First-principles data

Crystal	Method	Remark	Result
P63/mmc Mo2GaC(0001) on Pm-3m SrTl(100), fit 2	r²SCAN+rVV10	-	ideal work of separation (W$_{sep}$) 2.94 J m-2; closest atomic contact across the interface 2.70 angstrom; Φ(Mo$_{2}$GaC) − Φ(SrTl) 0.696 eV
yttrium phosphide (100)/Bi$_{2}$OS$_{2}$(001)	r²SCAN+rVV10	this method failed a lab check: work of separation	ideal work of separation (W$_{sep}$) 1.14 J m-2
strontium oxide (100)/antimony selenide (100)	r²SCAN+rVV10	-	ideal work of separation (W$_{sep}$) 0.40 J m-2; closest atomic contact across the interface 2.00 angstrom; interface dipole potential -1.60 eV
bismuth(0001)/copper aluminum disulfide (110)	r²SCAN+rVV10	this method failed a lab check: work of separation	ideal work of separation (W$_{sep}$) 0.362 J m-2
Fm-3m Au(111) on P-6m2 WC(11-20)	r²SCAN+rVV10	-	ideal work of separation (W$_{sep}$) 3.08 J m-2; closest atomic contact across the interface 2.14 angstrom; Φ(Au) − Φ(WC) 0.461 eV
titanium disilicide (111) (Fddd)/Ti$_{5}$Si$_{4}$(001)	r²SCAN+rVV10	-	ideal work of separation (W$_{sep}$) 3.15 J m-2; closest atomic contact across the interface 2.25 angstrom; Φ(TiSi$_{2}$) − Φ(Ti$_{5}$Si$_{4}$) 0.572 eV
Fm-3m CaF2(111) on P-3m1 La2O3(0001)	r²SCAN+rVV10	-	ideal work of separation (W$_{sep}$) 1.46 J m-2; closest atomic contact across the interface 2.43 angstrom; interface dipole potential 0.60 eV
Im-3m Li(100) on P4/nmm ZrS(001)	r²SCAN+rVV10	-	ideal work of separation (W$_{sep}$) 0.834 J m-2; closest atomic contact across the interface 2.46 angstrom; Φ(Li) − Φ(ZrS) -0.360 eV
I-42d ZnSnP2(110) on Pnma Sb2Se3(100)	r²SCAN+rVV10	-	ideal work of separation (W$_{sep}$) 0.533 J m-2; closest atomic contact across the interface 2.29 angstrom; interface dipole potential 0.423 eV
PtSn(10$\bar{1}$0)/lithium fluoride (100)	r²SCAN+rVV10	this method failed a lab check: work of separation	ideal work of separation (W$_{sep}$) 0.261 J m-2
Fd-3m YIr2(110) on Fm-3m PbSe(110)	r²SCAN+rVV10	this method failed a lab check: work of separation	ideal work of separation (W$_{sep}$) 1.99 J m-2
lanthanum scandate (001)/InGaAs$_{2}$(112) [zincblende (110)]	r²SCAN+rVV10	-	ideal work of separation (W$_{sep}$) 1.32 J m-2; closest atomic contact across the interface 1.91 angstrom; interface dipole potential -1.71 eV
AlTi$_{4}$N$_{3}$(0001)/MgAu(110), coincidence cell 3	r²SCAN+rVV10	-	ideal work of separation (W$_{sep}$) 3.45 J m-2; closest atomic contact across the interface 2.69 angstrom; Φ(AlTi$_{4}$N$_{3}$) − Φ(MgAu) 0.707 eV
I4/mmm Pt2Si(112) on Ia-3 La2O3(110)	r²SCAN+rVV10	this method failed a lab check: work of separation	ideal work of separation (W$_{sep}$) 1.50 J m-2
CuPd(110)/baddeleyite-structured hafnium oxide ($\bar{1}$11) interface	r²SCAN+rVV10	this method failed a lab check: a work of adhesion's change between two substrates	separation work 1.28 J m-2; work of adhesion (capped at twice the metal surface energy) 1.28 J m-2; contact angle (CA) 110 °
calcium chloride (010)/Ca$_{3}$PN(100)	r²SCAN+rVV10	-	ideal work of separation (W$_{sep}$) 0.91 J m-2; closest atomic contact across the interface 2.14 angstrom; interface dipole potential 1.09 eV
I-42d ZnSnP2(110) on Fd-3m Ge(110)	r²SCAN+rVV10	-	ideal work of separation (W$_{sep}$) 2.19 J m-2; closest atomic contact across the interface 2.35 angstrom; interface dipole potential -0.0108 eV
niobium diantimonide (001)/lutetium nitride (100)	r²SCAN+rVV10	this method failed a lab check: work of separation	ideal work of separation (W$_{sep}$) 1.81 J m-2
Pmmn Ag3Sn(100) on Im-3m W(110)	r²SCAN+rVV10	-	ideal work of separation (W$_{sep}$) 3.23 J m-2; closest atomic contact across the interface 2.77 angstrom; Φ(Ag$_{3}$Sn) − Φ(W) -0.418 eV
NiAl(110) on TiSi(001) (FeB structure)	r²SCAN+rVV10	-	separation work 2.86 J m-2; work of adhesion (capped at twice the metal surface energy) 2.86 J m-2; contact angle (CA) 64 °; equilibrium interface separation d$_{eq}$ 1.78 angstrom
aluminum(111)/magnesium fluoride (100) interface	r²SCAN+rVV10	this method failed a lab check: a work of adhesion's change between two substrates	separation work 0.23 J m-2; work of adhesion (capped at twice the metal surface energy) 0.23 J m-2; contact angle (CA) 141 °
palladium(111)/tungsten mononitride (0001), coincidence cell 3	r²SCAN+rVV10	-	ideal work of separation (W$_{sep}$) 5.43 J m-2; closest atomic contact across the interface 2.45 angstrom; Φ(Pd) − Φ(WN) -0.0381 eV
arsenic telluride (001)/lanthanum oxyorthosilicate (10$\bar{1}$)	r²SCAN+rVV10	-	ideal work of separation (W$_{sep}$) 0.35 J m-2; closest atomic contact across the interface 1.96 angstrom; interface dipole potential 0.52 eV
monoclinic gallium oxide (100)/zinc selenide (110)	r²SCAN+rVV10	-	ideal work of separation (W$_{sep}$) 0.291 J m-2; closest atomic contact across the interface 2.25 angstrom; interface dipole potential -0.00750 eV